DFT results

According to LDA, NaRbK2OI2 (space group I4mm) has a minimum optical phonon frequency ω_min at the Γ point (imaginary modes negative) of 26.74 1/cm.

At the PET-OMAD-S+D3(BJ) (machine-learned potential) level, In2Ga4NP4As (space group P1) (-0.5% biaxial strain in the (100) plane) shows a minimum optical phonon frequency ω_min at the Γ point (imaginary modes negative) of 53.79 1/cm.

According to HSE06, SrGaTlS4 (space group P4/nbm) has a minimum optical phonon frequency ω_min at the Γ point (imaginary modes negative) of 40.09 1/cm.

At the PET-OMat-S (machine-learned potential) level, PtCo4Pd (space group P2/m) (on the lattice of MnCo4Pd) shows a minimum optical phonon frequency ω_min at the Γ point (imaginary modes negative) of 87.57 1/cm.

At the r2SCAN level, Sc2Co2MnFeGe4 (space group C222) (remark: not the ground state) shows a minimum optical phonon frequency ω_min at the Γ point (imaginary modes negative) of 40.48 1/cm.

According to PET-OMat-S (machine-learned potential), UZn2P2O10 (space group C2/m) has a minimum optical phonon frequency ω_min at the Γ point (imaginary modes negative) of 41.79 1/cm.

According to PET-OMAD-S (machine-learned potential), W2Ru5Cu (space group Amm2) has a minimum optical phonon frequency ω_min at the Γ point (imaginary modes negative) of 88.60 1/cm.

At the PBEsol level, Rb2Sc2F4Br3Cl (space group I4mm) (-4.5% biaxial strain in the (001) plane, other dimensions held) shows a minimum optical phonon frequency ω_min at the Γ point (imaginary modes negative) of -126.6 1/cm, a direction-averaged optical dielectric constant of 3.117, a long-wavelength refractive index n_∞ averaged over polarisation directions of 1.766 and an extraordinary minus ordinary refractive index of 0.186.

According to PET-OMat-S (machine-learned potential), intermetallic ScAuPtZn (space group F-43m) has a minimum optical phonon frequency ω_min at the Γ point (imaginary modes negative) of 63.34 1/cm.

At the PBEsol level, Mg2Y3Al (space group P-3m1) shows a minimum optical phonon frequency ω_min at the Γ point (imaginary modes negative) of 93.66 1/cm.

According to PET-MAD-S 1.6 (machine-learned potential), BaMgCu2P2 (space group P-3m1) (+1% biaxial strain in the (11-20) plane) has a minimum optical phonon frequency ω_min at the Γ point (imaginary modes negative) of 82.82 1/cm.

At the MACE-MPA-0 (machine-learned potential) level, magnesium rhodium nickel carbide (MgRh2NiC) (space group P4/mmm) (-2.4% biaxial strain in the (110) plane) shows a minimum optical phonon frequency ω_min at the Γ point (imaginary modes negative) of 61.16 1/cm.

At the PBEsol level, monteponite (CdO) (-1.5% biaxial strain in the (110) plane) shows a minimum optical phonon frequency ω_min at the Γ point (imaginary modes negative) of 242.8 1/cm.

According to r2SCAN, scandium indium aluminum nitride (Sc3InAl2N6) (space group P-3m1) has a minimum optical phonon frequency ω_min at the Γ point (imaginary modes negative) of 93.67 1/cm, a mean κ_lat (T = 300 K) of 10.32 W m⁻¹ K⁻¹, a 300 K lattice thermal conductivity (LTC) transverse to the c axis of 11.46 W m⁻¹ K⁻¹, a lattice contribution to the c-axis thermal conductivity at 300 K of 8.052 W m⁻¹ K⁻¹ and an average lattice thermal conductivity of the isotopically pure crystal at 300 K of 10.33 W m⁻¹ K⁻¹.

According to PBEsol, intermetallic AgAl4 (space group R-3m) has a minimum optical phonon frequency ω_min at the Γ point (imaginary modes negative) of 73.79 1/cm.

According to r2SCAN, Zn2SSe (space group P-4m2) (+1.6% biaxial strain in the (001) plane) has a minimum optical phonon frequency ω_min at the Γ point (imaginary modes negative) of 65.72 1/cm, a direction-averaged optical dielectric constant of 5.932, a long-wavelength refractive index n_∞ averaged over polarisation directions of 2.436 and an extraordinary minus ordinary refractive index of -0.032.

According to HSE06, LaTaPO (space group P4/nmm) has a minimum optical phonon frequency ω_min at the Γ point (imaginary modes negative) of 58.64 1/cm.

At the r2SCAN level, Ba2As2O7 (space group Imma) shows a minimum optical phonon frequency ω_min at the Γ point (imaginary modes negative) of -169.6 1/cm.

According to PET-OMat-S (machine-learned potential), intermetallic Ta10VCr (space group C2/m) has a minimum optical phonon frequency ω_min at the Γ point (imaginary modes negative) of 76.02 1/cm.

According to PBEsol, copper zirconium nitride (CuZr3N4) (space group I4/mmm) has a minimum optical phonon frequency ω_min at the Γ point (imaginary modes negative) of -77.07 1/cm.

At the SOGGA level, calcium aluminum oxide (Ca3AlO) (space group Pm-3m) (+0.5% uniaxial strain along [110]) shows a minimum optical phonon frequency ω_min at the Γ point (imaginary modes negative) of 148.4 1/cm.

At the MACE-MPA-0 (machine-learned potential) level, intermetallic TaW2Ti4Nb2 (space group C2/m) shows a minimum optical phonon frequency ω_min at the Γ point (imaginary modes negative) of 90.03 1/cm.

According to PBEsol, Li2Ga2Se3Te (space group C2) (+1% biaxial strain in the (010) plane) has a minimum optical phonon frequency ω_min at the Γ point (imaginary modes negative) of 59.75 1/cm, a direction-averaged optical dielectric constant of 6.510 and a long-wavelength refractive index n_∞ averaged over polarisation directions of 2.551.

At the PBEsol level, Ti2NbGeSi5 (space group C2) shows a minimum optical phonon frequency ω_min at the Γ point (imaginary modes negative) of 123.4 1/cm, a λ of 0.235 and a mean free path of electrons at 300 K of 14.22 nm.

At the CHGNet 0.3.0 (machine-learned potential) level, A15 V3Pt (+0.8% biaxial strain in the (001) plane) shows a minimum optical phonon frequency ω_min at the Γ point (imaginary modes negative) of -31.78 1/cm.

According to SevenNet-0 (machine-learned potential), AcCuOTe (space group P4/nmm) has a minimum optical phonon frequency ω_min at the Γ point (imaginary modes negative) of 23.52 1/cm.

At the LDA level, intermetallic CaGa3 (space group Pm-3m) shows a minimum optical phonon frequency ω_min at the Γ point (imaginary modes negative) of 68.18 1/cm.

At the PBEsol level, K2SCl4 (space group I4/mmm) shows a minimum optical phonon frequency ω_min at the Γ point (imaginary modes negative) of 50.33 1/cm, a direction-averaged optical dielectric constant of 3.098, a long-wavelength refractive index n_∞ averaged over polarisation directions of 1.760 and an extraordinary minus ordinary refractive index of -0.354.

At the r2SCAN level, MoTiSiGe3 (space group C2) shows a minimum optical phonon frequency ω_min at the Γ point (imaginary modes negative) of 120.7 1/cm.

According to PET-OMat-S (machine-learned potential), intermetallic Ba2Ni2In (space group R-3m) (at 4 GPa) has a minimum optical phonon frequency ω_min at the Γ point (imaginary modes negative) of 34.96 1/cm.

According to vdW-DF-C09, tetradymite (Bi2Te2S) has a minimum optical phonon frequency ω_min at the Γ point (imaginary modes negative) of 46.39 1/cm.

At the r2SCAN level, Na2SnSTe2 (space group P3m1) (on the lattice of Ag2SnSTe2) shows a minimum optical phonon frequency ω_min at the Γ point (imaginary modes negative) of 63.33 1/cm.